DFT results

At the DFT (PBEsol) level, Ga4Al3NAs6 (space group R3m, #160) shows a unit-cell volume (hexagonal axes, 42 atoms) of 877.8 Å³.
At the DFT (PBE) level, BiSbSe3 (space group Cc) shows a unit-cell volume (Z = 4) of 609.8 Å³ and a volume per atom of 30.49 Å³.
According to DFT (r2SCAN), Zn5S3Se2 (space group Imm2, #44) has a unit-cell volume of 415.2 Å³, a number of atoms in the cell of 20 and a volume per atom of 20.76 Å³.
At the DFT (r2SCAN) level, Mg6InAl (space group P4/mmm, #123) shows a unit-cell volume of 170.7 Å³ and a number of formula units Z of 1.
According to DFT (r2SCAN), ScWC2 (space group Fd-3m, #227) has a unit-cell volume (64 atoms) of 709.8 Å³.
According to MS-PBEl, cesium niobate (space group R3m, #160) has a unit-cell volume (hexagonal axes, 15 atoms) of 244.9 Å³.
According to BLYP, α-tin monosulfide (space group Pnma, #62) has a unit-cell volume (8 atoms) of 262.0 Å³.
At the rMS-RPBEl level, Cd2InN (space group P6_3/mmc, #194) shows a unit-cell volume (Z = 2) of 156.0 Å³.
At the revPBE level, thorium monosilicide (space group Pnma, #62) shows a unit-cell volume (8 atoms) of 196.5 Å³.
According to r²SCAN+U, FeTcF7 (space group Cm) has a unit-cell volume of 246.6 Å³ and a number of formula units Z of 2.
At the SevenNet-l3i5 (machine-learned potential) level, InBN2 (space group Pmmn, #59) shows a unit-cell volume of 95.06 Å³, a number of formula units Z of 2 and a volume per atom of 11.88 Å³.
According to SevenNet-l3i5 (machine-learned potential), Cs4AgAu3O4 (space group Fmm2) has a unit-cell volume of 1371 Å³, a number of atoms in the cell of 48 and a volume per atom of 28.56 Å³.
At the DFT-LDA level, KNa3H4 (space group Pm-3m) shows a unit-cell volume of 121.3 Å³ and a number of formula units Z of 1.
At the r²SCAN-L level, Ni2NbAl (space group Fm-3m) shows a unit-cell volume (Z = 4) of 212.5 Å³.
At the DFT (r2SCAN) level, Ti3Se (space group Pm-3n, #223) shows a unit-cell volume of 125.7 Å³, a number of atoms in the cell of 8 and a volume per atom of 15.71 Å³.
At the PET-MAD-S 1.6 (machine-learned potential) level, LaYTe2F2 (space group P2/m, #10) shows a unit-cell volume (12 atoms) of 317.6 Å³.